Calculated properties

Task: estimate the DFT-r2SCAN result for LiAlSe2 in Pna21.
Answer: maximum longitudinal piezoelectric stress coefficient 0.23 C/m2, piezoelectric coefficient d33 maximized over crystal orientation 4.5 pC/N, highest piezoelectric d constant for shear deformation 7.0 pC/N, absolute value of the hydrostatic piezoelectric charge coefficient 0.4 pC/N, maximum longitudinal piezoelectric voltage coefficient 68.9 mV m/N and max. thickness-mode k² 1.0 %

Task: estimate the r2SCAN with HSE06 band edges result for the Sb_{Sn} defect in Ba6SnNb4O18 in R-3m.
Answer: number of unpaired electrons per defect of charge +1 0.00 and number of unpaired electrons per defect of charge 0 1

Task: estimate the DFT-r2SCAN result for CuNiMn4Se8 in F-43m.
Answer: magnetization M 0.93 Bohr magnetons per atom

Task: estimate the PBEsol, from the optical spectrum result for CaTaN2 in R-3m (wavelength: 633, thickness: 10).
Answer: Drude plasma frequency 5.44 eV

Q: What does DFT-r2SCAN give for Ag4Bi2O5 in Pnna?
A: The clamped-ion permittivity ε∞ computed with the r2SCAN functional is 6.41.

Task: estimate the DFT-r2SCAN result for the (100) surface of CeCoGa in C2/m (ending in Ga over Ce).
Answer: surface formation energy 1.02 J m⁻²

Task: estimate the SevenNet-l3i5 (machine-learned potential) result for CsMg2Be2As3 in Pmmm.
Answer: cell volume per atom 23.6 A^3/atom

Q: What does DFT-r2SCAN give for VZn3 in P4/mmm?
A: The average interband ε₂ between 800 and 2500 nm is 28.

Q: What does DFT-r2SCAN give for YPdAl2 in Cmcm?
A: The dimensionless electron–phonon coupling λel-ph is 0.315 and the electron MFP at 300 K is 7.465 nm.

Q: What does r2SCAN+rVV10 give for CaNpO4 in C2/m (remark: the magnetic order is undecided)?
A: The magnetization M is 0.17 Bohr magnetons per atom.

Task: estimate the DD-RSH-CAM with spin-orbit coupling result for GaSnO3 in P-31m.
Answer: calculated VBM–CBM gap 4.08 eV

Q: What does r2SCAN+rVV10 give for CuSiB6 in Cmce?
A: The magnetization M is 0.00 Bohr magnetons per atom.

Task: estimate the DFT-HSE06 result for C_{O}–C_{O} in cubic In2O3 (remark: C_O–C_O(+8) is lower with its parts further apart; C_O–C_O(+8) may not be converged; a level of C_O–C_O may be missing).
Answer: metastable (+7/+8) charge transition level above the VBM 0.62 eV and metastable (+7/+8) charge transition level below the CBM 1.98 eV

Q: What does r2SCAN+U fit to orders give for CaCrF6 in R-3?
A: The spin-wave bandwidth (total-energy mapping method) is 1 meV, the Curie-Weiss temperature from energy mapping is 3 K, the Curie temperature TC in the mean-field approximation (energy-mapping method) is 3.0 K and the spin-wave stiffness D from energy mapping is 4 meV Å².

Task: estimate the DFT-r2SCAN result for Ni2AuGa2 in P4/mbm.
Answer: calculated band gap with SOC 0.00 eV

Task: estimate the DFT-r2SCAN result for Li3RhH4 in Cmcm (remark: without LO-TO splitting).
Answer: highest phonon wavenumber at q = 0 (without LO–TO splitting) 1909 cm-1

Task: estimate the r2SCAN+rVV10 result for CaCdSe2 in P-4m2.
Answer: heat of formation -1.33 eV per atom

Task: estimate the DFT-r2SCAN result for SrMgZn2Ga2 in P-3m1.
Answer: maximum ρλ over the transport axes 19.7 ×10⁻¹⁶ Ω m²

Task: estimate the r2SCAN+rVV10 result for Na3Tl3GeI8 in R-3m.
Answer: cell volume per atom 38.7 A^3/atom

Task: estimate the r2SCAN + SOC result for holes in AgAl5Te8 in P-42m (remark: The undoped crystal's own electrons and holes change the coefficient by 10 μV/K or more up to 10¹⁸ per cm³ at 900 K, and the second set's often at heavier doping and lower temperature too. Those values hang on the gap, and on giving electrons and holes the same relaxation time. r2SCAN usually makes a gap too narrow. HSE06 gives these bands a gap of 1.63 eV).
Answer: thermopower S with 1e+18 carriers/cm³ at 900 K 709 uV/K, thermopower S with 1e+19 carriers/cm³ at 900 K 526 uV/K, thermopower S with 1e+20 carriers/cm³ at 900 K 328 uV/K and thermopower S with 1e+21 carriers/cm³ at 900 K 132 uV/K

Q: What does DFT-r2SCAN give for RhAl2 in Fd-3m?
A: The ε2^inter(3 eV) is 12 and the ε2^inter(5 eV) is 8.6.

Task: estimate the DFT (LDA) result for pyrite FeS2 in Pa-3.
Answer: heat of formation -0.78 eV per atom
In experiments on FeS2 (Pa-3), the formation enthalpy is -178 kJ/mol (pyrite, 298 K).

Q: What does r2SCAN+U give for BaV2O5 in Pmmn?
A: The Neel temperature is 41 K, the magnetic transition temperature from mean-field theory (MFT) is 105 K, the Weiss constant θ is 18 K, the magnon energy bandwidth is 78 meV and the maximum magnon velocity is 14 km s⁻¹.

Task: estimate the r2SCAN + SOC result for (H3O)CF3SO3 in P21/c.
Answer: VB spin splitting 0.00 meV, linear-in-k valence-band spin-splitting parameter 0.00 eV Å, spin splitting ΔCB 0.00 meV and conduction-band spin-splitting coefficient α 0.00 eV Å

Q: What does r2SCAN+rVV10 with HSE06 band edges give for Im-3m V(110) on I-43d Bi4Ge3O12(110) (remark: this method failed a lab check: a barrier's change between two metals on one substrate)?
A: The p-type barrier height is 2.94 eV.

Task: estimate the DFT-r2SCAN result for Li3BP2O8 in P-1.
Answer: highest longitudinal-optic (LO) polar mode frequency 1273 cm-1

Q: What does HISS give for TiNi2 in Cmcm (remark: doubtful)?
A: The wavenumber of the lowest-lying optical phonon at the Brillouin zone centre (negative if imaginary) is 35.29 cm-1.

Q: What does r2SCAN+rVV10 give for Sn5Te6 in C2/m?
A: The heat of formation is -0.25 eV per atom.

Q: What does r2SCAN+rVV10 give for BaSrCdBiAs in Cmc2_1?
A: The first-order pressure coefficient of the electronic gap is 53.7 meV/GPa, the calculated band gap volume deformation potential is -1.95 eV, the calculated rate of change of the minimum vertical gap with the natural logarithm of volume is -1.95 eV and the B is 36.3 GPa.

Task: estimate the r2SCAN+U result for TaVO4 in I41md (remark: without LO-TO splitting).
Answer: highest phonon wavenumber at q = 0 (without LO–TO splitting) 853 cm-1

Q: What does DFT-r2SCAN give for La2Au3Ga in Pmm2?
A: The first-neighbor distance r(Au–Ga) is 2.59 angstrom, the smallest gold–gold separation d_min is 2.80 angstrom and the first-neighbor distance r(La–Au) is 3.20 angstrom.

Task: estimate the r2SCAN+rVV10 result for KScSe4 in P4/nbm.
Answer: mean Bader basin volume V_Bader of K 21.2 Å^3, mean Bader basin volume V_Bader of Sc 10.9 Å^3 and mean Bader basin volume V_Bader of Se 29.0 Å^3